* Cs4Mg3H10 (#64), point defect Tb(Mg), 8f position, fractional coordinates 0, 0.12, 0.84, with the compound's decomposition products as reservoirs: r2SCAN with HSE06 band edges E_f(q = +1, E_F = E_VBM) -1.42 eV, E_f(q = 0, E_F = E_VBM) 1.58 eV, E_f(q = -1, E_F = E_VBM) 5.65 eV, E_f(q = -2, E_F = E_VBM) 10.32 eV
* YNi2Al (#194): r2SCAN meta-GGA imaginary part of the interband dielectric function at 3 eV 8.0, imaginary part of the interband dielectric function at 5 eV 6.4
* chalcopyrite AgGaSe2 (#122), (102)-oriented surface, Se-terminated, with Ag2Ga2Se2 beneath: r2SCAN meta-GGA scalar surface stress ½ Tr f (positive if tensile) 0.3 N/m
* LiNbO3-type MgTiO3 (R3c): PBEsol+U harmonic mean of the directional hole effective masses 1.951 m₀
* F-43m GaSb(110) on F-43m CdS(110): r2SCAN+rVV10 with HSE06 band edges valence band offset E_v(GaSb) − E_v(CdS) 2.03 eV, conduction band offset E_c(GaSb) − E_c(CdS) 0.536 eV
* Lu2SCl4 (#52): HSE06 hybrid DFT computed bandgap energy 5.07 eV
* PuZn2P2 (#164): r2SCAN meta-GGA solar-weighted absorptance of an optically thick sample 60 %, visible light transmittance of a 10 nm film 41 %, width of the photon-energy range with hyperbolic dispersion 0.00 eV, interband ε_2 averaged over 800–2500 nm 18
* Ti2NbWC3 (#8), +2.4% biaxial strain parallel to (001): PET-MAD-S 1.6 (machine-learned potential) atomic volume 12.0 Å^3/atom
* Sr2PdGe2 (#12): r2SCAN meta-GGA Pd 4d orbital occupancy per atom 9.5, occupied Pd 4d band center relative to the Fermi level -2.97 eV, Ge 4s orbital occupancy per atom 1.6, occupied Ge 4s band center relative to the Fermi level -8.19 eV, Ge 4p orbital occupancy per atom 3.4, occupied Ge 4p band center relative to the Fermi level -2.01 eV
* Y6Zn23P (#225), neutral point defect Vac(Y), Y-rich regime: r2SCAN meta-GGA unrelaxed defect formation energy 3.72 eV
* Ti2TaIr (P42/mmc): r2SCAN meta-GGA Ta quadrupolar coupling magnitude 1826 MHz, highest nuclear quadrupole resonance frequency of tantalum 391 MHz
* Lu3Y13O24 (#1): r2SCAN meta-GGA G 67.5 GPa, modulus of elasticity 176 GPa, Poisson's coefficient ν 0.31, mass density 5.82 g/cm3, inverse volume compressibility 151 GPa, A_U 0.10
* Sc3Zr2Cu3 (Immm): r2SCAN meta-GGA width of the photon-energy range with hyperbolic dispersion 0.00 eV, interband ε_2 averaged over 800–2500 nm 38
* LaGa3O3 (#1): r2SCAN meta-GGA atomic volume 14.4 Å^3/atom
* VRu2 (Immm): GGA-PBEsol lowest zone-centre optic mode frequency (negative when imaginary) 85.74 cm^-1
* Cd2(AsO4)F (#15): r2SCAN + SOC r²SCAN bandgap including SOC 2.52 eV